{"formula": "BaMg2IrGe", "sg": "P4/mmm", "xc": "DFT-r2SCAN", "L* (CIELAB colour)": 71, "CIELAB red-green coordinate a*": -1, "b* (CIELAB color)": 1, "chroma in the CIE L*a*b* colour space": 1}
{"formula": "PuSn3", "sg": "Pm-3m, no. 221", "xc": "DFT-r2SCAN", "L* (CIELAB colour)": 87, "CIELAB red-green coordinate a*": -1, "b* (CIELAB color)": 5, "chroma in the CIE L*a*b* colour space": 5}
{"formula": "La4Pd", "sg": "I4/m, no. 87", "xc": "DFT-r2SCAN", "L* (CIELAB colour)": 84, "CIELAB red-green coordinate a*": -1, "b* (CIELAB color)": 6, "chroma in the CIE L*a*b* colour space": 6}
{"formula": "Pd8Cu", "sg": "I4/mmm, no. 139", "xc": "DFT-r2SCAN", "L* (CIELAB colour)": 87, "CIELAB red-green coordinate a*": 1, "b* (CIELAB color)": 2, "chroma in the CIE L*a*b* colour space": 3}
{"formula": "K2RhBr2Cl4", "sg": "I4/mmm, no. 139", "xc": "r2SCAN+rVV10", "L* (CIELAB colour)": 47, "CIELAB red-green coordinate a*": 1, "b* (CIELAB color)": -13, "chroma in the CIE L*a*b* colour space": 13}
{"formula": "CaSc3Al8", "sg": "R3m, no. 160", "xc": "DFT-r2SCAN", "L* (CIELAB colour)": 83, "CIELAB red-green coordinate a*": -3, "b* (CIELAB color)": 7, "chroma in the CIE L*a*b* colour space": 7}
{"formula": "Mg4Zn3", "sg": "I4/mmm, no. 139", "xc": "DFT-r2SCAN", "L* (CIELAB colour)": 94, "CIELAB red-green coordinate a*": 0.00, "b* (CIELAB color)": -1, "chroma in the CIE L*a*b* colour space": 1}
{"formula": "SrAgGaSn2", "sg": "I-4m2", "xc": "DFT-r2SCAN", "L* (CIELAB colour)": 80, "CIELAB red-green coordinate a*": -3, "b* (CIELAB color)": 1, "chroma in the CIE L*a*b* colour space": 3}
{"formula": "LaRhAuGe2", "sg": "P4/nmm", "xc": "DFT-r2SCAN", "L* (CIELAB colour)": 73, "CIELAB red-green coordinate a*": 3, "b* (CIELAB color)": 3, "chroma in the CIE L*a*b* colour space": 4}
{"formula": "GeIrSe4", "sg": "C2/m, no. 12", "xc": "r2SCAN+rVV10", "L* (CIELAB colour)": 67, "CIELAB red-green coordinate a*": -2, "b* (CIELAB color)": -1, "chroma in the CIE L*a*b* colour space": 2}
{"formula": "Ca2AgGa2", "sg": "P4/mbm", "xc": "DFT-r2SCAN", "L* (CIELAB colour)": 84, "CIELAB red-green coordinate a*": 2, "b* (CIELAB color)": 3, "chroma in the CIE L*a*b* colour space": 4}
{"formula": "Ca2Pt4GaSi3", "sg": "P-4m2, no. 115", "xc": "DFT-r2SCAN", "L* (CIELAB colour)": 82, "CIELAB red-green coordinate a*": -2, "b* (CIELAB color)": 10, "chroma in the CIE L*a*b* colour space": 10}
{"formula": "CaLaMg2", "sg": "P4/mmm, no. 123", "xc": "DFT-r2SCAN", "L* (CIELAB colour)": 81, "CIELAB red-green coordinate a*": -6, "b* (CIELAB color)": 6, "chroma in the CIE L*a*b* colour space": 8}
{"formula": "C12H16AuS8", "sg": "P1, no. 1", "xc": "r2SCAN+rVV10", "L* (CIELAB colour)": 45, "CIELAB red-green coordinate a*": -2, "b* (CIELAB color)": -3, "chroma in the CIE L*a*b* colour space": 4}
{"formula": "PtCu3", "sg": "I4/mmm", "xc": "DFT-r2SCAN", "L* (CIELAB colour)": 84, "CIELAB red-green coordinate a*": 0.00, "b* (CIELAB color)": 5, "chroma in the CIE L*a*b* colour space": 5}
{"formula": "LiSr2Ge3", "sg": "Fmmm, no. 69", "xc": "DFT-r2SCAN", "L* (CIELAB colour)": 69, "CIELAB red-green coordinate a*": 1, "b* (CIELAB color)": -1, "chroma in the CIE L*a*b* colour space": 1}
{"formula": "TaIrZn2", "sg": "Pmmn, no. 59", "xc": "DFT-r2SCAN", "L* (CIELAB colour)": 78, "CIELAB red-green coordinate a*": -1, "b* (CIELAB color)": 7, "chroma in the CIE L*a*b* colour space": 7}
{"formula": "Ca2IrAl3", "sg": "R-3m", "xc": "DFT-r2SCAN", "L* (CIELAB colour)": 80, "CIELAB red-green coordinate a*": 6, "b* (CIELAB color)": 8, "chroma in the CIE L*a*b* colour space": 10}
{"formula": "La3Ni4Al4", "sg": "I-43m, no. 217", "xc": "DFT-r2SCAN", "L* (CIELAB colour)": 78, "CIELAB red-green coordinate a*": 0.00, "b* (CIELAB color)": 2, "chroma in the CIE L*a*b* colour space": 3}
{"formula": "SrPdPtBi2", "sg": "P2_1/m, no. 11", "xc": "r2SCAN+rVV10", "L* (CIELAB colour)": 74, "CIELAB red-green coordinate a*": 2, "b* (CIELAB color)": 9, "chroma in the CIE L*a*b* colour space": 9}
{"formula": "CdSnSbAs", "sg": "I2_12_12_1, no. 24", "xc": "r2SCAN+rVV10", "L* (CIELAB colour)": 67, "CIELAB red-green coordinate a*": 3, "b* (CIELAB color)": -2, "chroma in the CIE L*a*b* colour space": 4}
{"formula": "SrMg2ZnGe", "sg": "I4mm, no. 107", "xc": "DFT-r2SCAN", "L* (CIELAB colour)": 82, "CIELAB red-green coordinate a*": -1, "b* (CIELAB color)": 9, "chroma in the CIE L*a*b* colour space": 9}
{"formula": "NdNi2Al3", "sg": "P6/mmm, no. 191", "xc": "DFT-r2SCAN", "L* (CIELAB colour)": 73, "CIELAB red-green coordinate a*": 1, "b* (CIELAB color)": -5, "chroma in the CIE L*a*b* colour space": 5}
{"formula": "Ti5Sn3", "sg": "P6_3/mcm, no. 193", "xc": "DFT-r2SCAN", "L* (CIELAB colour)": 76, "CIELAB red-green coordinate a*": 0.00, "b* (CIELAB color)": 10, "chroma in the CIE L*a*b* colour space": 10}